Calculated properties

Formula	Symmetry	Method	Calculated least direct gap with spin-orbit coupling [eV]
Li2Tl2MgF6	R-3m	DFT (r2SCAN)	4.62